{"formula": "ZrAgIn", "sg": "F-43m", "xc": "DFT (r2SCAN)", "volume of the unit cell (12 atoms) [Å³]": 271.0, "volume per atom [Å³]": 22.58}
{"formula": "Ta4WHf2C7", "sg": "Cm", "xc": "DFT (PBE)", "volume of the conventional unit cell [Å³]": 320.4, "number of atoms in the cell": 28}